crystal; space group; case; functional; result
Y2Pd3PtSi4; P-4m2, tetragonal; -; r²SCAN; "real part of the dielectric constant at a wavelength of 633 nm -1.9; absorptive part ε_2 of the complex permittivity for 633 nm light 14"
VPd7(100); I4/mmm, tetragonal; slab thickness = 7.7 Å; HSEsol; calculated energy band gap 0.00 eV
Ni3Pt2; Pm; -; r²SCAN; volume 12.8 Å³/atom
MgMn2Se3; Immm, orthorhombic; -; HSE06; calculated energy band gap 2.37 eV
Zn4Si2O7(OH)2·H2O; Imm2; electrons; r2SCAN + spin-orbit coupling; "thermopower at 600 K for a doping level of 1e+18 cm⁻³ -474 uV/K; thermopower at 600 K for a doping level of 1e+19 cm⁻³ -279 uV/K; thermopower at 600 K for a doping level of 1e+20 cm⁻³ -110 uV/K"
CdI2-type SiS2; -; (0001) plane strained biaxially by +3%; r2SCAN+D3(BJ); lowest optical phonon frequency at Γ (imaginary shown as negative) 237.8 cm^-1
Pb2CdSnSe4; R3m, rhombohedral; -1.6% uniaxial strain parallel to [0001]; GGA-PBEsol; lowest optical phonon frequency at Γ (imaginary shown as negative) 45.02 cm^-1
Sr2AgGaN; P21/m, monoclinic; -; r²SCAN; "interband contribution to ε_2 at 0.5 eV 30; interband contribution to ε_2 at 0.75 eV 25; interband contribution to ε_2 at 1 eV 13; interband contribution to ε_2 at 1.25 eV 8.0; interband contribution to ε_2 at 1.5 eV 5.3; interband contribution to ε_2 at 2 eV 5.2"
SnVS2; R-3m, rhombohedral; -; r²SCAN; "reflectance at 450 nm 38 %; reflectance at 550 nm 41 %; reflectance at 633 nm 46 %; reflectance at 650 nm 48 %"
ordered MgTe0.2Se0.8; I-4m2, tetragonal; -; r2SCAN+rVV10; "elastic constant C11 75.5 GPa; elastic constant C12 27.5 GPa; elastic constant C13 42.0 GPa; elastic constant C33 57.9 GPa; elastic constant C44 23.3 GPa; elastic constant C66 9.9 GPa"
CAsO3; R-3m, rhombohedral; -; rVV10; volume 11.8 Å³/atom
AgSnTe2; R-3m; -; r2SCAN+rVV10; "λ at the reflectance dip 570 nm; dip reflectance 35 %"